Compound  Symmetry  System  Method  Remark  Result  observed
CuBa2  I4/mmm  -  r2SCAN+SOC  -  electronic density of states near the Fermi level (within about 0.2 eV) 0.820 states/eV per atom; mean carrier speed at the Fermi energy 4.087 10⁵ m/s  -
Ta2Si  I4/mcm  -  AM05  -  electronic density of states near the Fermi level (within about 0.2 eV) 0.549 states/eV per atom  -
GaPd2Mg  P4/mmm  -  SOGGA  -  electronic density of states near the Fermi level (within about 0.2 eV) 0.451 states/eV per atom; mean carrier speed at the Fermi energy 6.307 10⁵ m/s  -
Ru3Mo  Pmm2  -  GGA-PBEsol  -  electronic density of states near the Fermi level (within about 0.2 eV) 0.898 states/eV per atom; mean carrier speed at the Fermi energy 4.615 10⁵ m/s  -
Cu2Pt3Fe  P4/mmm  -  GGA-PBEsol  -  electronic density of states near the Fermi level (within about 0.2 eV) 0.543 states/eV per atom; degree of spin polarisation around E_F -45.36 %; highest spin magnetic moment among all atomic sites 3.191 μ_B  -
AlCu2Co  Pmmm  -  r²SCAN  -  electronic density of states near the Fermi level (within about 0.2 eV) 0.513 states/eV per atom; mean carrier speed at the Fermi energy 3.428 10⁵ m/s; direction-averaged ω_p 4.442 eV; direction-averaged ρλ 12.10 10⁻¹⁶ Ω m²  -
Co5Ni  P-62m  (10-10) surface, 11.1 Å film  HSE  doubtful: the run may have ended in a false, metastable or unconverged electronic or spin state  electronic density of states near the Fermi level (within about 0.2 eV) 0.204 states/eV per atom; degree of spin polarisation around E_F -4.42 %; highest spin magnetic moment among all atomic sites 2.177 μ_B  -
PtAg2BaSi  I4mm  -  r²SCAN  -  electronic density of states near the Fermi level (within about 0.2 eV) 0.519 states/eV per atom; direction-averaged ω_p 3.892 eV; bare in-plane plasma frequency ω_p,ab 4.018 eV; free-carrier plasma energy in the c direction 3.629 eV; direction-averaged ρλ 17.07 10⁻¹⁶ Ω m²; in-plane ρλ product 15.88 10⁻¹⁶ Ω m²  -
PdMnSrAs2(100) surface  I-4m2  slab thickness = 4.2 Å  r²SCAN  -  electronic density of states near the Fermi level (within about 0.2 eV) 0.391 states/eV per atom; degree of spin polarisation around E_F -21.19 %; highest spin magnetic moment among all atomic sites 3.972 μ_B  -
Ni2VSi2  I4/mmm  keeping the TaNi2Si2 lattice  r²SCAN  -  electronic density of states near the Fermi level (within about 0.2 eV) 0.420 states/eV per atom; degree of spin polarisation around E_F -59.02 %; highest spin magnetic moment among all atomic sites 1.292 μ_B  -
PtSn2Te6  P-3m1  -1.2% (10-10) biaxial strain  rev-vdW-DF2  -  electronic density of states near the Fermi level (within about 0.2 eV) 0.526 states/eV per atom; average of the two in-plane principal stresses (tension taken as positive) -0.834 GPa  -
NiPd2Sc3  P4/mmm  uniaxially strained by -3% along [110]  OFR2  -  electronic density of states near the Fermi level (within about 0.2 eV) 0.609 states/eV per atom; uniaxial stress (tension positive) -3.754 GPa  -
Ni3Si  Pm-3m  -  rev-vdW-DF2  -  electronic density of states near the Fermi level (within about 0.2 eV) 0.566 states/eV per atom; mean carrier speed at the Fermi energy 1.469 10⁵ m/s; Hill shear modulus 107.4 GPa; Young's modulus (Voigt–Reuss–Hill average) 277.2 GPa; single-crystal elastic constant C11 324.1 GPa; single-crystal elastic constant C12 168.9 GPa  Young's modulus = 139.3 GPa
Sc2SbSe  P-6m2  -  r²SCAN  -  electronic density of states near the Fermi level (within about 0.2 eV) 0.453 states/eV per atom; mean carrier speed at the Fermi energy 4.415 10⁵ m/s; direction-averaged ω_p 3.306 eV; bare in-plane plasma frequency ω_p,ab 3.143 eV; free-carrier plasma energy in the c direction 3.608 eV; direction-averaged ρλ 20.87 10⁻¹⁶ Ω m²  -
Mg2SiGe2  Cm  -  HSE  -  electronic density of states near the Fermi level (within about 0.2 eV) 0.170 states/eV per atom  -
Hf3SSeTe4  P3m1  under an applied pressure of 4 GPa  LDA  -  electronic density of states near the Fermi level (within about 0.2 eV) 0.272 states/eV per atom  -